{"compound": "non-crystalline Ge38Sb26Se36", "method": "r2SCAN+rVV10", "remark": "a learned potential made the glass; this method failed its lab check; its conductivities tend to be low", "Allen-Feldman thermal conductivity (600 K) [W/(m K)]": 0.183}
{"compound": "non-crystalline Ge6Se60Te34", "method": "r2SCAN+rVV10", "remark": "a learned potential made the glass; this method failed its lab check; its conductivities tend to be low", "Allen-Feldman thermal conductivity (600 K) [W/(m K)]": 0.133}